Simulation summary

When MgIn4SnSe8 in R3m is calculated with r²SCAN+rVV10, the density of states at the Fermi level with spin-orbit coupling is 0.27 per eV per atom.
When amorphous La59Hf41 oxynitride with 28% N is calculated with r2SCAN meta-GGA (remark: a learned potential made the glass), the static relative permittivity is 24.900.
When K4Ba3PaO8 in C2/m is calculated with r²SCAN shifted to the HSE06 gap, the lowest photon energy with direct absorption coefficient α_dir ≥ 10 μm⁻¹ is 1.71 eV and the η_max of an ideal 0.5 μm thick solar cell (direct transitions only) is 27.4 %.
When Fe4AlSi3 in R3 is calculated with r2SCAN meta-GGA, the bulk modulus B is 179 GPa.
When Th(OH)2F2 in P42/mbc is calculated with r2SCAN meta-GGA, the cell volume per atom is 14 Å³/atom.
When PdCrO2 in R-3m is calculated with vdW-DF-cx, Reuss's bound, as under hydrostatic pressure, the bulk modulus B is 161 GPa.
When La2Te2S in Cmc2_1 (600 K) is calculated with r²SCAN+rVV10, the frequency at 50% cumulative lattice thermal conductivity for 100 nm grains is 44 1/cm and the frequency at 90% cumulative lattice thermal conductivity for 100 nm grains is 99 1/cm.
When LiSrCuCl5F in P1 is calculated with DFT (PBEsol), the magnetic moment per atom is 0.2 μB/atom.
When Ti2Sc2O7 in C2/m (face: (1 1 1), atoms: as cut) is calculated with a search for surface states (r²SCAN), the computed energy range of the band gap covered by surface states is 1.40 eV, the computed extent of occupied surface states into the band gap is 0.60 eV and the computed extension of empty surface states into the gap from the conduction band edge is 0.80 eV.
When Ir4NiCa15O24 in C2 is calculated with HSE06 hybrid DFT, the computed band gap is 1.1 eV.
We ran HSE06 hybrid DFT on TaNdCa2O6 in P2_1 and found that its theoretical density is 6.20 g/cm3 and its formation energy ΔEcp relative to the most competing phases is -18 meV atom⁻¹.
We ran r²SCAN+rVV10 on SnBi2BaS6 in R3 and found that its average Bader charge of Ba is 1.52 e, its average Bader charge of Bi is 1.38 e, its average Bader charge of Sn is 1.71 e and its average Bader charge of S is -1.00 e.
When the (010) surface of LaYPd2In4 in Amm2 (4.6 Å film) is calculated with DFT (PBEsol), the surface energy γ is 1.1 J m⁻².
We ran r2SCAN meta-GGA on Li4IrO4 in C2/m and found that its bulk modulus B is 71 GPa.
When CePbK2Br8 in P2/m is calculated with r²SCAN+rVV10, the energy above the ground-state hull is 79 meV atom⁻¹, the cohesive energy Ec is 3.37 eV/atom, the theoretical density is 3.92 g/cm3 and the formation enthalpy with spin-orbit coupling is -1.587 eV/atom.
When InPt2RhBa8 in P2/m is calculated with r2SCAN meta-GGA, the electronic density of states at the Fermi level N(EF) is 0.62 per eV per atom.
When C4H12Ge in Pnma is calculated with r²SCAN+D3(BJ), the cell volume per atom is 9 Å³/atom.
We ran r2SCAN meta-GGA on Ni9YLa2 in R-3m and found that its enthalpy of formation is -0.3 eV/atom.
When La4CN in P2/m is calculated with r²SCAN+rVV10, the La-5d N(EF) per eV per La atom is 0.69, the La-4f N(EF) per eV per La atom is 0.076, the C-2p N(EF) per eV per C atom is 0.12 and the N-2p N(EF) per eV per N atom is 0.049.
We ran r²SCAN+U and HSE06 on SrV2O5 in Pmmn and found that its highest LO frequency of the IR-active modes is 1015 1/cm.
When BeLiAsO4 in I-4 is calculated with r²SCAN shifted to the HSE06 gap, the lowest photon energy with direct absorption coefficient α_dir ≥ 1 μm⁻¹ is 6.89 eV, the computed absorption threshold measured from the band-gap energy is 0.27 eV, the lowest photon energy with direct absorption coefficient α_dir ≥ 10 μm⁻¹ is 7.27 eV, the linear absorption coefficient (direct transitions, 589 nm) is 0.00 per μm and the η_max of an ideal 0.5 μm thick solar cell (direct transitions only) is 0.0 %.
When Ba4PtZn3 in Pmm2 is calculated with r2SCAN meta-GGA, the mean Bader basin volume V_Bader of Ba is 34.0 Å3, the mean Bader basin volume V_Bader of Pt is 37.7 Å3 and the mean Bader basin volume V_Bader of Zn is 32.8 Å3.
When CuPd9Zr2 in P4/mmm is calculated with r2SCAN meta-GGA, the ρλ figure of merit along the worst transport axis is 40.7 ×10⁻¹⁶ Ω m².
When neutral N at an interstitial site in In12AgMg3 in P4/mmm (vs. pure elements, 32 atoms/cell) is calculated with r²SCAN+rVV10, the defect formation energy is 0.5 eV.